Computed values

[r²SCAN] Na₂NpTi₂S₆ (C2/m): nearest neighbours (Ti–S) = 2.47 Å, nearest neighbours (Np–S) = 2.69 Å, nearest neighbours (Na–S) = 2.81 Å
[r²SCAN] BaLaNbO₅ (P1): density = 6.10 g/cm³, energy above competing phases = 67 meV/atom, cohesive energy = 6.63 eV/atom
[r²SCAN] La₂Ru₂Al (Immm): plasma frequency = 4.15 eV, rms Fermi velocity = 5.13 ×10⁵ m/s, resistivity times mean free path = 15.2 ×10⁻¹⁶ Ω m², lowest plasma frequency = 3.20 eV, highest plasma frequency = 5.18 eV, resistivity times mean free path along best axis = 9.65 ×10⁻¹⁶ Ω m²
[r²SCAN+rVV10 shifted to the HSE06 gap] PdPaBr6 (C2/m): refractive index at 589 nm (along c) = 1.67, refractive index at 589 nm (along b) = 2.20, refractive index at 589 nm (perpendicular to the bc plane) = 2.45
[HSEsol+SOC] Ta2W3Nb2 (R-3m): density of states within about 0.2 eV of the Fermi level = 0.742 states/eV per atom
[r²SCAN+rVV10 and r²SCAN] Mg₃Ga₂Se₆ (R3): largest longitudinal e = 0.22 C/m², largest longitudinal d = 5.9 pC/N, largest shear d = 10.5 pC/N, size of hydrostatic d = 2.9 pC/N, largest longitudinal g = 81.0 mV m/N, largest thickness coupling k2 = 1.1 %
[HSE06] K₂TiAt₆ (Fm3̄m): calculated band gap = 1.36 eV
[r²SCAN+rVV10] 1L-WS₂ on a 1T-TaSe₂ electrode: unrelaxed work of separation = 0.297 J/m², spacing = 3.363 Å, work function of the contact = 4.829 eV
[r²SCAN] Hf₃N₂ (R3̄c): calculated band gap = 0.00 eV
[r²SCAN] Mn₂Pt₉In (P4/mmm): magnetisation = 0.58 T, spin polarisation at Fermi level = 18 %
[r²SCAN] triclinic CuWO4 (P-1), at 300 K: median free path (heat carriers) = 38 nm, median speed (heat carriers) = 2.5 km/s, median lifetime (heat carriers) = 12 ps
[r²SCAN+U shifted to the HSE06 gap] SrGdCrO₄ (I4mm): refractive index at 589 nm (across c) = 2.09, refractive index at 589 nm (along c) = 2.14
[r²SCAN's bands fitted to HSE06's (with spin-orbit coupling)] Cs₂PtS₂ (Immm): band gap of the bands used, in HSE06 with spin-orbit coupling = 2.33 eV
[r²SCAN+rVV10] RbNi₄As₃ (P4/mmm): formation energy = -0.36 eV per atom
[HSE06] CaFeZn₂H₈ (P3̄): calculated least direct gap = 3.77 eV, calculated band gap with spin-orbit coupling = 3.10 eV
[r²SCAN+rVV10] CsRbAgBi (Ama2): electron density of states mass = 0.21 m_e, effective density of conduction states at 300 K = 2.5e+18 per cm³, distance to the next conduction band = 0.27 eV, hole mass = 3.1 m_e, hole density of states mass = 7.8 m_e, effective density of valence states at 300 K = 5.5e+20 per cm³